Q: What does r2SCAN+rVV10 give for Sr3CaRh (C222_1)?
A: The 450 nm reflectance is 47 %, the 550 nm reflectance is 52 %, the 633 nm reflectance is 57 % and the 650 nm reflectance is 58 %.

Q: What does r2SCAN shifted to the HSE06 gap give for Ga3O3(PO4) (R3m)?
A: The no(589 nm) is 1.75 and the refractive index nc at 589 nm is 1.76.

Q: What does r2SCAN+rVV10 give for BaAl (R-3m)?
A: The Al quadrupolar coupling constant CQ (absolute value) is 3.39 MHz and the highest-frequency Al NQR line is 1.02 MHz.

Task: estimate the r²SCAN result for CaLaCrTiO6 (Pc).
Answer: shear modulus 103 GPa and elastic modulus (E) 262 GPa

Task: estimate the r²SCAN result for CaPd3O4 (Pm-3n).
Answer: bulk modulus B0 184 GPa

Task: estimate the r2SCAN+rVV10 result for K2TlAs (Pbcm).
Answer: product of resistivity and electron mean free path along the least favourable axis 977 ×10⁻¹⁶ Ω m²

Q: What does r2SCAN+SOC give for Li2Mg3GeSi (R3m)?
A: The spin-orbit split-off energy is 0.070 eV, the hole-band spin splitting is 0.00 meV and the spin splitting of the conduction band is 0.00 meV.

Task: estimate the r²SCAN result for MnB2GeO6 (R-3) (spins alternating (10-10) planes).
Answer: maximum spin magnetic moment on a single atom 4.468 μ_B and E − EFM (FM-initialized reference) -1.93 meV per Mn atom

Q: What does r2SCAN+rVV10 with HSE06 band edges give for a hexagonal C(0001)/TlInTe2(100) Schottky contact (remark: this method failed a lab check: a barrier's change between two metals on one substrate)?
A: The Schottky barrier height for electrons is 0.0114 eV and the Schottky barrier height for holes is 0.901 eV.

Task: estimate the HSE06 result for YCu2O4 (I4_1/a).
Answer: electronic part of the relative permittivity (εel) 5.83, refraction index 2.41, n_max − n_min 0.345, sub-gap reflectivity R 0.172 and electronic dipole polarizability 11.2 Å³ per formula unit

Q: What does HSE06 give for CsOsF6 (R-3m) (remark: doubtful: two programs disagree under PBEsol)?
A: The average Cs-site bond length (12 nearest neighbors) is 3.291 Å.

Q: What does r2SCAN+rVV10 give for CaPd2Bi3 (Pmc21)?
A: The Ca-site Vzz is 0.72 ×10²¹ V/m², the quadrupole asymmetry parameter for calcium is 0.03, the Ca quadrupolar coupling constant CQ (absolute value) is 0.707 MHz and the highest-frequency Ca NQR line is 0.151 MHz.

Task: estimate the r2SCAN+SOC result for p-type carriers in SrThBr6 (Pmma).
Answer: Seebeck coefficient (1e+18 cm⁻³ doping, 600 K) 669 uV/K, Seebeck coefficient (1e+19 cm⁻³ doping, 600 K) 471 uV/K, Seebeck coefficient (1e+20 cm⁻³ doping, 600 K) 278 uV/K and Seebeck coefficient (1e+21 cm⁻³ doping, 600 K) 112 uV/K

Q: What does r²SCAN give for Hg2Zn2TeS3 (Cm)?
A: The lowest Γ-point phonon frequency excluding acoustic modes (imaginary reported as negative) is 19.34 1/cm.

Task: estimate the r2SCAN+rVV10 with HSE06 band edges result for a fluorine-on-tellurium substitution (F_{Te}) in Mg2ZnTe3 (Cc) (site 4a at 0.38 0.08 0.14).
Answer: E(+1/-1) - E_VBM 1.82 eV and E_CBM - E(+1/-1) 1.11 eV

Q: What does BLYP give for scheelite-type strontium molybdate?
A: The me* is 2.40 m_e.

Task: estimate the r²SCAN result for the (20-1) surface plane of Ag3P11 (Cm) (outermost layer Ag, subsurface P and, on the other side, outermost layer 2 P, subsurface Ag).
Answer: average surface formation energy 0.69 J/m^2 and average tensile surface stress (τ11 + τ22)/2 0.4 N/m

Q: What does r2SCAN+rVV10 give for ordered Sn0.5Ge0.5Se (P2_1/m)?
A: The Sn-site Vzz is -12.8 ×10²¹ V/m², the quadrupole asymmetry parameter for tin is 0.16, the Ge-site Vzz is -6.82 ×10²¹ V/m², the quadrupole asymmetry parameter for germanium is 0.35, the Ge quadrupolar coupling constant CQ (absolute value) is 32.3 MHz and the highest-frequency Ge NQR line is 5.33 MHz.

Task: estimate the r2SCAN+rVV10 result for GeTaF7 (P2_1).
Answer: average Bader charge of Ge 1.62 e, average Bader charge of Ta 3.27 e and average Bader charge of F -0.70 e

Q: What does r2SCAN+rVV10 give for ZrWSe2Te2 (P2/m)?
A: The ρ is 7.566 g/cc, the average nearest-neighbor distance ⟨dNN⟩ is 2.661 Å, the a is 6.260 Å, the length of lattice vector b is 3.651 Å, the c lattice constant is 6.621 Å and the cell angle beta (conventional cell) is 93.39 degrees.

Task: estimate the vdW-DF-C09 result for Na3NbS2Se2 (Cmm2).
Answer: me* 2.46 m_e

Task: estimate the HSE06+SOC result for Al5P3Se3 (Pmm2).
Answer: σ/τ (undoped, 900 K) 0.00024 ×10¹⁸ per Ω m s

Task: estimate the HSE06 result for Ba5Nb5O14 (P2/m).
Answer: theoretical bandgap energy 0.00 eV

Q: What does r²SCAN give for Ag3In2(PO4)3 (C2/c) (at 300 K)?
A: The frequency at which the normalised accumulated lattice thermal conductivity for 100 nm crystallites reaches 50% is 82 1/cm and the frequency at which the normalised accumulated lattice thermal conductivity for 100 nm crystallites reaches 90% is 357 1/cm.